{"formula": "HfS2 (hafnium sulfide)", "sg": "No. 62", "xc": "a fit to the RPA's screening (on r2SCAN's bands)", "screening wave vector [Å⁻¹]": 1.40}